* FePt₂Zr₅ (Pbam): r2SCAN+rVV10 cell volume 313.1 Å³, number of atoms in the cell 16, volume per atom 19.57 Å³
* diphosphorus trioxide (R3m): DFT-LDA (remark: doubtful: it relaxed to a cell whose proportions differ from the given one's by over 8%) unit cell volume (hexagonal axes) 237.8 Å³, number of atoms in the cell 15, volume per atom 15.85 Å³
* Ca₂NiSi (Pnma): r2SCAN meta-GGA unit cell volume 374.6 Å³, number of atoms in the cell 16, volume per atom 23.41 Å³
* GaRuTi (P6̄2m): PET-OMat-S (machine-learned potential) volume of the unit cell 134.5 Å³, number of formula units Z 3, volume per atom 14.94 Å³
* Ag₂CuIn (Pmm2): DFT (PBE) unit cell volume (Z = 2) 140.4 Å³
* PdTiZn₂ (Fm3̄m): PET-MAD-S 1.6 (machine-learned potential) cell volume V 228.8 Å³, number of atoms in the cell 16
* YCuS2 (Cm): BLYP unit cell volume 175.6 Å³, number of atoms in the cell 8
* TiSi2-type Al₂Ru: MS1 unit cell volume 331.5 Å³, number of formula units Z 8